B1 C1 In2 Ir2 Ni4 (space group I4/mmm) | GGA-PBEsol | cell volume (Z = 2) 247.3 Å³ | volume per atom 12.36 Å³
Ca$_6$BiO$_8$ (calcium bismuth oxide) (space group Fm-3m) | r²SCAN | unit cell volume 892.2 Å³ | number of formula units Z 4
Au$_4$In$_3$ intermetallic (space group I4/mmm) | GGA-PBEsol | unit-cell volume (Z = 2) 273.8 Å³
Ge1 Sb2 Se2 Te2 (space group I-4m2) | r²SCAN | unit cell volume 398.5 Å³ | number of atoms in the cell 14
Sn2SSe (space group R-3m) | MACE-MPA-0 (machine-learned potential) | volume of the unit cell (hexagonal axes) 317.2 Å³ | number of formula units Z 3 | volume per atom 26.44 Å³
LaScZrIr$_2$ intermetallic (space group I-4m2) | r²SCAN | unit-cell volume (10 atoms) 224.4 Å³ | volume per atom 22.44 Å³
1T-NbS2 (space group P-3m1) | GFN1-xTB (tight binding) | conventional cell volume 45.90 Å³ | number of atoms in the cell 3 | volume per atom 15.30 Å³
Hf2Nb2CN3 (space group Pmmm) | AM05 | unit cell volume (Z = 1) 88.26 Å³
InSbSeTe2 (space group R3m) | PBE+D3(BJ) | unit cell volume (hexagonal axes, Z = 3) 435.5 Å³
Cs$_4$CuCrF$_8$ (cesium copper chromium fluoride) (space group I4/mcm) | PBE+U | conventional cell volume 1151 Å³ | number of formula units Z 4 | volume per atom 20.55 Å³
TiInP$_2$ (titanium indium phosphide) (space group P4/mmm) | SevenNet-l3i5 (machine-learned potential) | unit cell volume (4 atoms) 74.38 Å³
T′-La$_2$PdO$_4$ | r²SCAN | unit cell volume (14 atoms) 207.7 Å³
LaPrS$_3$ (lanthanum praseodymium sulfide) (space group Pnma) | r²SCAN | unit cell volume 497.0 Å³ | number of formula units Z 4 | volume per atom 24.85 Å³
BaAlGe (barium aluminum germanide) (space group P-6m2) | r2SCAN+rVV10 | volume of the unit cell (Z = 1) 84.33 Å³
Pb$_2$ZrSnO$_6$ (lead zirconium tin oxide) (space group P4mm) | GGA-PBE | unit cell volume 145.9 Å³ | number of atoms in the cell 10
corundum-type gallium oxide | LDA | unit cell volume (hexagonal axes) 291.0 Å³ | number of formula units Z 6